Computed values

Task: estimate the r²SCAN+SOC result for Ca₂AuAg [Fm3̄m, cubic].
Answer: unit cell volume (Z = 4) 382.2 Å³

Task: estimate the r2SCAN result for LiLa₂RuO₆ [P4₂/n, tetragonal].
Answer: unit-cell volume 482.4 Å³ and number of formula units Z 4

Q: What does PBE give for LuIn₃ [Pm3̄m, cubic]?
A: The unit cell volume (Z = 1) is 98.32 Å³.

Task: estimate the BEEF-vdW result for LaIrSb₂ [P4/nmm, tetragonal].
Answer: unit-cell volume 202.9 Å³ and number of formula units Z 2

Q: What does r²SCAN+D3(BJ) give for selenium(IV) oxide (SeO₂) [Aea2, orthorhombic] (remark: doubtful)?
A: The volume of the unit cell is 193.3 Å³, the number of atoms in the cell is 12 and the volume per atom is 16.11 Å³.

Q: What does PET-MAD-S 1.6+D3(BJ) (machine-learned potential) give for Bi₃SbS₃Te₃ [Pm, monoclinic]?
A: The unit cell volume (10 atoms) is 297.1 Å³.

Task: estimate the r2SCAN result for PbSiO₄ [P4̄2₁m, tetragonal].
Answer: volume of the conventional unit cell (Z = 2) 127.2 Å³ and volume per atom 10.60 Å³

Q: What does PBE give for PbLa₂Cu₂O₆ [I4/mmm, tetragonal]?
A: The unit-cell volume is 307.3 Å³, the number of atoms in the cell is 22 and the volume per atom is 13.97 Å³.

Task: estimate the r2SCAN result for Cd₃P₂O₈ [P1̄, triclinic].
Answer: volume of the conventional unit cell 171.6 Å³ and number of atoms in the cell 13

Task: estimate the r2SCAN result for Al5C3N [P63/mmc].
Answer: volume of the unit cell 199.6 Å³, number of formula units Z 2 and volume per atom 11.09 Å³

Task: estimate the PET-OMAD-S (machine-learned potential) result for Au₄Cu [C2/m, monoclinic].
Answer: unit-cell volume (Z = 2) 159.2 Å³

Q: What does r2SCAN give for Pb₂HfNbO₆ [P4/mmm, tetragonal]?
A: The unit cell volume is 137.5 Å³ and the number of formula units Z is 1.

Task: estimate the r2SCAN result for Na₂La₂TaV₃O₁₂ [C2, monoclinic].
Answer: cell volume 921.6 Å³ and number of atoms in the cell 80

Q: What does BEEF-vdW give for CrW7B8 [C2]?
A: The unit cell volume (32 atoms) is 328.8 Å³ and the volume per atom is 10.28 Å³.

Q: What does PBEsol give for LaAu₂ZnGa₂ [P3̄m1, trigonal]?
A: The volume of the conventional unit cell (6 atoms) is 116.7 Å³.

Q: What does r2SCAN give for LiAlO2 [P41212]?
A: The unit cell volume (16 atoms) is 166.2 Å³.